The potassium vacancy (V$_\text{K}$) in KNa$_2$O$_2$H in I4mm was studied in r2SCAN with HSE06 band edges (remark: further charges may be stable), where its full width at half maximum of the emission band at room temperature for electron capture at charge 0 equals 0.64 eV. Within r2SCAN with HSE06 band edges, antimony at the gallium position (Sb$_\text{Ga}$) in zinc-blende gallium monoarsenide is found to have a full width at half maximum of the emission band at room temperature for electron capture at charge +2 of 0.26 eV. Ca on Zr's site in orthorhombic CaZrO3 in Pnma was studied in r2SCAN with HSE06 band edges (remark: further charges may be stable), where its full width at half maximum of the emission band at room temperature for electron capture at charge -1 equals 0.71 eV. Within HSE06, silver at the tungsten position (Ag$_\text{W}$) in 2H-tungsten(IV) selenide in P6$_3$/mmc is found to have a full width at half maximum of the emission band at room temperature for electron capture at charge 0 of 0.18 eV. Iron at the aluminum position (Fe$_\text{Al}$) in Ca$_3$Al$_2$O$_6$ (C3A) in I4/mmm was studied in r2SCAN with HSE06 band edges, where its PL band width W(300 K) for hole capture by the -1 state equals 0.72 eV. The vanadium self-interstitial in zircon-type lutetium vanadate was studied in r2SCAN with HSE06 band edges, where its full width at half maximum of the emission band at room temperature for electron capture at charge +3 equals 0.54 eV. Within r2SCAN with HSE06 band edges, a selenium-on-aluminum antisite (Se$_\text{Al}$) in defect chalcopyrite Al$_2$HgSe$_4$ in I$\bar{4}$ (on the 2b lattice site at 0, 0, 0.5) (remark: further charges may be stable) is found to have a PL band width W(300 K) for hole capture by the 0 state of 0.42 eV. The silicon vacancy (V$_\text{Si}$) in 27R-carborundum (Wyck. 3a, frac. coords. 0 0 0.44) was studied in r2SCAN with HSE06 band edges, where its full width at half maximum of the emission band at room temperature for electron capture at charge +2 equals 0.43 eV. Fluorine at the oxygen position (F$_\text{O}$) in V$_2$O$_9$Se$_2$ in P2$_1$/c (on the 4e position, fractional coordinates 0.06, 0.54, 0.84) was studied in r2SCAN+rVV10 with HSE06 band edges (remark: further charges may be stable), where its PL band width W(300 K) for hole capture by the 0 state equals 0.58 eV. Nb on Zr's site in Hf3ZrO8 in I-42m was studied in r2SCAN with HSE06 band edges, where its PL band width W(300 K) for hole capture by the 0 state equals 0.66 eV. Gallium at the carbon position (Ga$_\text{C}$) in Si$_2$CN$_4$ in Aea2 was studied in r2SCAN with HSE06 band edges (remark: further charges may be stable), where its full width at half maximum of the emission band at room temperature for electron capture at charge 0 equals 0.61 eV. Within r2SCAN with HSE06 band edges, Si on As's site in Ca2BiO2(AsO4) in Cmc21 (remark: further charges may be stable) is found to have a full width at half maximum of the emission band at room temperature for electron capture at charge 0 of 0.70 eV. Within r2SCAN with HSE06 band edges, silicon at the vanadium position (Si$_\text{V}$) in tetragonal lanthanum orthovanadate in I4$_1$/amd (remark: further charges may be stable) is found to have a full width at half maximum of the emission band at room temperature for electron capture at charge 0 of 0.69 eV. The selenium vacancy (V$_\text{Se}$) in MgCu$_2$SiSe$_3$S in Cm (Wyck. 2a, frac. coords. 0.64 0 0.23) was studied in r2SCAN with HSE06 band edges, where its full width at half maximum of the emission band at room temperature for electron capture at charge +2 equals 0.41 eV. Within r2SCAN with HSE06 band edges, Sb on Sn's site in Cu2MgSnS4 in I-42m is found to have a PL band width W(300 K) for hole capture by the 0 state of 0.23 eV. Fluorine at the oxygen position (F$_\text{O}$) in MgNb$_2$O$_6$ (magnesium metaniobate) in Pbcn (Wyckoff position 8d at (0.08, 0.12, 0.59)) was studied in r2SCAN with HSE06 band edges, where its PL band width W(300 K) for hole capture by the 0 state equals 0.66 eV. Within r2SCAN with HSE06 band edges, interstitial In in InNbO4 in C2/m (remark: further charges may be stable) is found to have a full width at half maximum of the emission band at room temperature for electron capture at charge +2 of 0.67 eV. Within r2SCAN with HSE06 band edges, the zinc vacancy (V$_\text{Zn}$) in BeZnGe$_2$N$_4$ in I$\bar{4}$ is found to have a full width at half maximum of the emission band at room temperature for electron capture at charge -1 of 0.51 eV. Within r2SCAN with HSE06 band edges, an aluminum-on-scandium antisite (Al$_\text{Sc}$) in Al$_4$Sc$_2$Ba$_6$O$_{15}$ in P2/c (remark: further charges may be stable) is found to have a full width at half maximum of the emission band at room temperature for electron capture at charge +1 of 0.75 eV. Within r2SCAN with HSE06 band edges, titanium at the tantalum position (Ti$_\text{Ta}$) in Ta$_4$Ag$_2$O$_{11}$ in R$\bar{3}$c (on the 18e position, fractional coordinates 0.36, 0, 0.25) (remark: further charges may be stable) is found to have a full width at half maximum of the emission band at room temperature for electron capture at charge 0 of 0.61 eV. Potassium at the barium position (K$_\text{Ba}$) in TaLaBa$_2$O$_6$ in C2/m was studied in r2SCAN with HSE06 band edges, where its full width at half maximum of the emission band at room temperature for electron capture at charge 0 equals 0.73 eV. Nickel at the magnesium position (Ni$_\text{Mg}$) in ZnMg$_2$SeS$_2$ in Cmc2$_1$ was studied in r2SCAN with HSE06 band edges, where its PL band width W(300 K) for hole capture by the -1 state equals 0.31 eV. Within r2SCAN with HSE06 band edges, a lithium-on-cadmium antisite (Li$_\text{Cd}$) in wurtz-stannite CdLi$_2$SiS$_4$ is found to have a full width at half maximum of the emission band at room temperature for electron capture at charge 0 of 0.50 eV. Within r2SCAN with HSE06 band edges, vanadium at the tin position in K$_4$SnO$_4$ (potassium orthostannate) in P$\bar{1}$ (remark: further charges may be stable; Its formation energy is below zero at every Fermi level, so either the crystal takes up this defect in bulk, or a competing phase that would limit it isn't listed) is found to have a PL band width W(300 K) for hole capture by the 0 state of 0.72 eV. Carbon at the nitrogen position (C$_\text{N}$) in BeGeN$_2$ in Pna2$_1$ (Wyck. 4a, frac. coords. 0.09 0.63 0.39) was studied in r2SCAN with HSE06 band edges, where its full width at half maximum of the emission band at room temperature for electron capture at charge 0 equals 0.65 eV. Aluminum at the titanium position (Al$_\text{Ti}$) in TiTlLi$_3$S$_4$ in P$\bar{4}$3m was studied in r2SCAN+rVV10 with HSE06 band edges (remark: further charges may be stable), where its full width at half maximum of the emission band at room temperature for electron capture at charge 0 equals 0.51 eV. Within r2SCAN with HSE06 band edges, a tellurium-on-zinc antisite (Te$_\text{Zn}$) in zincospiroffite (Zn$_2$Te$_3$O$_8$) (remark: further charges may be stable) is found to have a PL band width W(300 K) for hole capture by the -2 state of 0.52 eV. Gallium at the titanium position (Ga$_\text{Ti}$) in tialite (dialuminium titanium pentaoxide) was studied in r2SCAN with HSE06 band edges (remark: further charges may be stable), where its full width at half maximum of the emission band at room temperature for electron capture at charge 0 equals 0.73 eV. Nitrogen at the oxygen position (N$_\text{O}$) in Y$_4$GeO$_8$ in Pnma (Wyck. 4c, x/a = 0.4, y/b = 0.25, z/c = 0.31) was studied in r2SCAN with HSE06 band edges, where its full width at half maximum of the emission band at room temperature for electron capture at charge 0 equals 0.70 eV. Within r2SCAN with HSE06 band edges, a bismuth-on-platinum antisite (Bi$_\text{Pt}$) in pyrochlore bismuth platinate is found to have a PL band width W(300 K) for hole capture by the -1 state of 0.30 eV. Strontium at the barium position (Sr$_\text{Ba}$) in PbCl2-type barium difluoride was studied in r2SCAN with HSE06 band edges (remark: further charges may be stable), where its full width at half maximum of the emission band at room temperature for electron capture at charge +1 equals 0.99 eV. Interstitial Te in Mg3TeO6 in R-3 was studied in r2SCAN with HSE06 band edges (remark: further charges may be stable), where its PL band width W(300 K) for hole capture by the +3 state equals 0.80 eV.